DFT results

At the r²SCAN level, Ta4Fe7Si6 in #229 shows a volume per atom of 12.7 Å3/atom.
At the DFT-LDA level, KHfF5 in #71 (remark: doubtful) shows a hole conductivity effective mass (directional harmonic mean) of 8.617 m₀.
At the r2SCAN+rVV10 level, a Pd4S(001) (P-421c)/Sr2ZnN2(110) (I4/mmm) stack shows a minimum distance across the interface d_min of 2.06 Å and an interface dipole barrier of 2.07 eV.
At the r²SCAN level, Sc3CoZn in #69 shows a volume per atom of 18.5 Å3/atom.
At the PBEsol+DMFT at 600 K with U = 7 eV and no U on the anions, paramagnetic, at long wavelengths level, double perovskite bismuth nickel manganese oxide in #14 (u: 7.0, double counting: following, bands: pbesol, kelvin: 600, wavelength: 633) shows a long-wavelength index of refraction from dynamical mean-field theory of 2.92.
According to RPA+ on r2SCAN's orbitals, migration of the gold interstitial in ZrO2 (zirconium(IV) oxide) (monoclinic, q = +3) (remark: this method missed its lab check) has an E_m in the (1 0 0) plane of 3.82 eV.
At the r2SCAN-L level, Pd4CuAg in P-3m1 shows a formation energy per atom of -0.04 eV/atom.
At the HSE level, substitutional vanadium on the tantalum site in fergusonite lutetium orthotantalate in #15 shows an E(-1/0) - E_VBM of 2.98 eV, an E_CBM - E(-1/0) of 2.74 eV, an E(-2/-1) - E_VBM of 3.81 eV and an E_CBM - E(-2/-1) of 1.91 eV.
According to r2SCAN+rVV10, C10H12I8N2Te in #15 has a hull distance of 137 meV atom⁻¹, a cohesive energy E_c of 4.01 eV/atom, a calculated density of 3.39 g/cm3 and a formation energy per atom including spin-orbit coupling of -0.103 eV/atom.
According to r²SCAN, the Zr_Hf-Y_Hf complex in ferroelectric orthorhombic hafnium(IV) oxide has an E(0/+1) - E_VBM of -0.11 eV and an E(-1/0) - E_VBM of 0.00 eV.
At the r2SCAN+rVV10 level, Vac_Ti^× (next to 12 Fe, 1 Pt and 3 Ti) in Ti3Fe8Pt in #156 (calculated in a cell of 36 atoms) (remark: doubtful) shows a N(E) within ~0.4 eV of E_F of 0.721 states/eV per atom, a spin polarisation in the vicinity of the Fermi level of -36.91 %, a cell spin magnetic moment of 49.41 μB and a largest on-site spin moment of 2.662 μB.
At the HSE level, the Si_La-Si_La complex in A-type lanthanum sesquioxide (remark: the host may rearrange around Si_La–Si_La(-2)) shows an E(-2/0) - E_VBM of 4.55 eV and an E_CBM - E(-2/0) of 0.76 eV.